First-principles data

Compound; Symmetry; Case; Method; Result
C12H8FeN4S2; C2/c; -; r2SCAN+rVV10; enthalpy of formation 0.03 eV per atom
Li3TeS3Br; R3m; -; r2SCAN meta-GGA; "energy above the hull (EAH) 31 meV per atom; cohesive energy E_c 3.15 eV per atom; volumetric mass density 2.83 g/cc; heat of formation with spin-orbit effects included -0.998 eV per atom"
In2SnSe; I-42d; -; HSEsol; "calculated minimum vertical gap between the valence and conduction bands 0.16 eV; calculated E_g^SOC 0.07 eV; volumetric mass density 5.56 g/cc; energy above the lowest-energy combination of other phases 57 meV per atom"
Ca2V2O7 (calcium pyrovanadate); C2/m; (010) slab, outermost layer Ca, subsurface 2 O, from the bulk band edges; HSE06 hybrid DFT; CBM depth below vacuum 1.95 eV